Tl3Ca2NpTe6 in No. 12 by r²SCAN+rVV10 -> calculated VBM–CBM gap 0.00 eV
verneite (Na2Ca3Al2F14), T = 300 K by r2SCAN meta-GGA -> median mean free path of heat carriers 7.0 nm, median group velocity of heat-carrying phonons 2.8 km s⁻¹, median lifetime of heat-carrying phonons 2.3 ps
Sc2CoSi2 in No. 12 by r2SCAN meta-GGA (remark: metallic, and in good metals electrons carry most of the heat) -> ratio of bulk modulus to shear modulus 1.44, longitudinal elastic wave velocity (vl) 7.42 km s⁻¹, vt 4.46 km s⁻¹, average sound velocity 4.93 km s⁻¹, θ_Debye 582 K, minimum lattice thermal conductivity 1.4 W/(m K)
anatase (TiO2) by r2SCAN meta-GGA -> u_rms,∥c(Ti, 298 K) 0.070 Å, rms vibrational amplitude of titanium in a direction perpendicular to c at 298 K 0.070 Å, u_rms,∥c(O, 298 K) 0.072 Å, rms vibrational amplitude of oxygen in a direction perpendicular to c at 298 K 0.086 Å
Cr2Ge in No. 59 by r2SCAN meta-GGA -> total magnetic moment per atom 0.00 Bohr magnetons per atom
IrCu2 in P-3m1 by BEEF-vdW (remark: without LO-TO splitting) -> ω_max(Γ) 229 cm^-1
GaCrSe3 in No. 62, T = 300 K by r2SCAN meta-GGA -> median velocity of phonons carrying heat along the worst-conducting direction 1.5 km s⁻¹, median τ of heat-carrying phonons along the direction of lowest κ 96 ps
CaSnWO6 in No. 163 by r²SCAN shifted to the HSE06 gap -> refractive index in the long-wavelength limit 2.03, optical permittivity ε_opt 4.13, index of refraction at 589 nm 2.09, optical birefringence (λ → ∞) 0.130, birefringence at 589 nm 0.144, constringence 23